When LaTi₂Ga₂ (space group I4/mmm) (with the lattice vectors of LaSc₂Ga₂) is calculated with PBEsol, the lowest optical phonon at the zone centre (negative if imaginary) is 96.55 cm⁻¹.
We ran r2SCAN on MgNb₂O₆ (space group C2/m) and found that its mean distance from the Nb site to its 5 nearest neighbours is 1.960 Å.
When AgNiF5 (space group C2/c) is calculated with r2SCAN+U, the mean spins with what they induce (Ni) is 2 μB.
We ran r2SCAN+D3(BJ)-ATM on RbTlS (space group R3m) and found that its lowest optical phonon at the zone centre (negative if imaginary) is 66.19 cm⁻¹, its mean electronic relative permittivity is 5.090 and its long-wavelength refractive index (mean over directions) is 2.256.
We ran r2SCAN on Sc₃TiPd₄ (space group I4/mmm) and found that its shear modulus is 34.5 GPa, its Young's modulus is 95.0 GPa, its Poisson ratio is 0.38, its density is 7.28 g/cm³ and its hydrostatic bulk modulus is 127 GPa.
We ran r2SCAN on La₅Ga (space group C2/m) and found that its elastic constant (C11) is 39.9 GPa, its elastic constant (C12) is 15.8 GPa, its elastic constant (C13) is 20.1 GPa, its elastic constant (C22) is 53.2 GPa, its elastic constant (C23) is 22.2 GPa and its elastic constant (C33) is 43.5 GPa.
We ran HSE06+D3(BJ) on Sn₂N₂BrI (space group Pmm2) and found that its volume is 22 Å³/atom.
When CdCo₃Ge₂ (space group P6/mmm) is calculated with r2SCAN, the calculated band gap is 0.0 eV.
When L12 Mn₃Ge (space group Pm3̄m) (temperature: 600 K) is calculated with r2SCAN, the median free path (heat carriers) is 6.4 nm, the median speed (heat carriers) is 2.4 km/s and the median lifetime (heat carriers) is 2.5 ps.
We ran r2SCAN on ScMgPtIn (space group F-43m) and found that its states at Fermi level with spin-orbit coupling is 0.48 per eV per atom.
We ran r2SCAN on Sr₂Ag₅Zn₄ (space group Fmmm) and found that its absorption of a small sphere in water (400 to 700 nm) is 30 μm²/μm³ and its absorption of a small sphere in water (700 to 1350 nm) is 3.3 μm²/μm³.
When Hg₂ZnS₃ (space group Imm2) is calculated with HSE06, the calculated band gap is 1.1 eV.
When BaV₄O₉ (space group P2/c) is calculated with r2SCAN+U, the rms displacement at 298 K (O, a) is 0.088 Å, the rms displacement at 298 K (O, b) is 0.082 Å and the rms displacement at 298 K (O, c) is 0.087 Å.
When SrCd₂As₂ (space group P3̄m1) is calculated with r2SCAN + spin-orbit coupling (remark: The undoped crystal's own electrons and holes change the coefficient by 10 μV/K or more up to 10¹⁸ per cm³ at 900 K, and the second set's often at heavier doping and lower temperature too. Those values hang on the gap, and on giving electrons and holes the same relaxation time. r2SCAN usually makes a gap too narrow. HSE06 gives these bands a gap of 0.84 eV), the undoped Seebeck coefficient (600 K) is -385 μV/K and the undoped Seebeck coefficient (900 K) is -267 μV/K.
When electrons in Li4Ca2MgSi2N6 (space group C2/m) is calculated with r2SCAN + spin-orbit coupling, the highest power factor over relaxation time (300 K) is 12 ×10¹⁰ W/(m K² s), the highest power factor over relaxation time (600 K) is 34 ×10¹⁰ W/(m K² s) and the highest power factor over relaxation time (900 K) is 56 ×10¹⁰ W/(m K² s).
When La₃Cu₄Si₄ (space group Immm) is calculated with r2SCAN, the absorption of a small sphere in water (400 to 700 nm) is 12 μm²/μm³ and the absorption of a small sphere in water (700 to 1350 nm) is 4.4 μm²/μm³.